compound  space group  method  result
NiPtCoFe₃  #99  PBEsol+DMFT  largest lasting moment of a d shell in the paramagnet 2.496 μB; largest instantaneous moment of a d shell 2.736 μB
Pnma NiGe(011) on Pnma TiSi(001)  -  r2SCAN+rVV10  work of separation 2.15 J/m²; shortest distance across 2.31 Å; contact potential 0.822 eV